Calculations on monoclinic Y2O3 (space group C2/m) (+0.75% uniaxial strain along [100]) with HSE06 yield a min. optical phonon freq. at Γ (imag. as negative) of 92.51 1/cm.
With r2SCAN, we obtain for BaAs₃ (space group C2/m, No. 12) a min. optical phonon freq. at Γ (imag. as negative) of 42.83 1/cm.